First-principles data

At the r²SCAN with HSE06 band edges level, the V_Sc defect in half-Heusler ScPdSb (growth conditions giving the lowest defect formation energy) (remark: further charges may be stable) shows a defect formation energy E^f for a mid-gap Fermi level of 0.48 eV.